Simulation summary

Within DFT-r2SCAN, tetragonal Au4 Ba2 Bi1 Ga3 (space group P-4m2) is found to have an unscreened Drude ħω_p of 3.71 eV, a minimum unscreened plasma energy over polarizations of 2.43 eV, a first (lowest) plasmon energy of 10.84 eV, a localized surface plasmon resonance quality factor −ε_1/ε_2 at 633 nm of 0.44, a percentage of solar radiation absorbed by an opaque slab of 37 % and a luminous transmittance T_lum for a 10 nm thin film of 26 %.
Within r2SCAN+rVV10, C22H12Cl2N2O (space group P-1) is found to have a conduction-band density-of-states effective mass of 5.7 m0, a conduction-band effective DOS at 300 K of 3.4e+20 cm⁻³, a CB1–CB2 separation of 0.00 eV, a hole density-of-states effective mass of 16 m0, a VB effective density of states at 300 K of 1.6e+21 cm⁻³ and a ΔE(VB1–VB2) of 0.00 eV.
orthorhombic Fe1 N1 V3 (space group Cmcm) was studied in DFT-r2SCAN, where its plasma frequency equals 2.22 eV, its square root of the mean-square Fermi velocity equals 1.69 ×10⁵ m/s, its ρλ equals 18.3 ×10⁻¹⁶ Ω m², its minimum unscreened plasma frequency equals 2.09 eV, its maximum Drude plasma frequency equals 2.29 eV and its resistivity × MFP along the best axis equals 16.9 ×10⁻¹⁶ Ω m².
norrishite (KLiMn2Si4O12) was studied in r2SCAN+U and HSE06, where its highest LO frequency of the IR-active modes equals 1124 cm-1.